First-principles data

crystal  symmetry  system  functional  remark  result
Heusler Co<sub>2</sub>MnGe (100) on top of cubic BaZrO<sub>3</sub> (100), lattice match 2  -  -  r2SCAN+rVV10  -  shortest distance across 1.93 Å; interface dipole 1.19 eV
InGaP<sub>2</sub> (110)–Pd interface  -  -  r2SCAN  -  interface energy -2.31 J/m²
Tl<sub>2</sub>NiCl<sub>3</sub>F  Immm, orthorhombic  -  r2SCAN+U  -  volume 23.6 Å³/atom
BaCuSeF  P4/nmm, tetragonal  -  r2SCAN  -  nearest neighbours (Cu–Se) 2.53 Å; nearest neighbours (Ba–F) 2.63 Å
BiTiOsO6  R3  (02-21) surface  r2SCAN  -  surface energy 0.79 J/m2
LaNiO<sub>6</sub>Br  P312, trigonal  at the lattice parameters of LaNiO<sub>6</sub>I  PBEsol+DMFT  -  largest lasting moment of a d shell in the paramagnet 1.866 μB; largest instantaneous moment of a d shell 1.911 μB
YPd4Pt  C2/m  -  r2SCAN  metallic, and in good metals electrons carry most of the heat  bulk over shear modulus 3.11; longitudinal sound speed 4.36 km/s; transverse sound speed 2.07 km/s; mean sound speed 2.33 km/s; Debye temperature 272 K; minimum lattice thermal conductivity 0.73 W/(m K)
TaPdTe<sub>3</sub>S  P3m1, trigonal  -  HSE06+D3(BJ)  -  lowest optical phonon at the zone centre (negative if imaginary) 36.19 cm⁻¹
tetragonal LaScCu2O2Te2  P4mm  -  MACE-MPA-0 (machine-learned potential)  -  volume 19.2 Å³/atom
CoTe<sub>6</sub>O<sub>13</sub>  P-1, triclinic  -  r2SCAN+U  -  elastic constant (C24) -1.4 GPa; elastic constant (C25) 8.1 GPa; elastic constant (C26) -10.7 GPa; elastic constant (C34) -10.9 GPa; elastic constant (C35) -6.0 GPa; elastic constant (C36) 1.8 GPa
ZrCoZnIn  F-43m, cubic  -  MS2  doubtful: it includes the strain energy of another functional's geometry  formation energy -0.23 eV/atom
V<sub>2</sub>Pd<sub>3</sub> (001)  Cmcm, orthorhombic  film thickness 8.7 Å  r2SCAN  -  mean distance to the nearest neighbour 2.488 Å; distance between the film's outermost nuclei 6.748 Å; shortest distance between two atoms 2.355 Å
SnP3O9  P312  electrons  r2SCAN with spin–orbit coupling  -  Seebeck coefficient at 300 K (doping 1e+18 per cm³) -525 μV/K; Seebeck coefficient at 300 K (doping 1e+19 per cm³) -329 μV/K; Seebeck coefficient at 300 K (doping 1e+20 per cm³) -150 μV/K; Seebeck coefficient at 300 K (doping 1e+21 per cm³) -24 μV/K
SnPtS<sub>3</sub>Te  P3m1, trigonal  -0.8% strain applied along the [11-20] axis  r2SCAN+rVV10  -  mean transverse strain 0.316 %
Bi2In4S9  P-3c1  at 300 K  r2SCAN  -  lattice thermal conductivity within one 100 nm grain (a) 1.2 W/(m K); lattice thermal conductivity within one 100 nm grain (b) 1.2 W/(m K); lattice thermal conductivity within one 100 nm grain (c) 1.3 W/(m K)
Cs<sub>3</sub>(B<sub>12</sub>H<sub>12</sub>)Cl  R-3m, rhombohedral  conduction electrons  HSE06 with spin–orbit coupling  -  Seebeck coefficient at 300 K (doping 1e+18 per cm³) -384 μV/K; Seebeck coefficient at 300 K (doping 1e+19 per cm³) -195 μV/K; Seebeck coefficient at 300 K (doping 1e+20 per cm³) -62 μV/K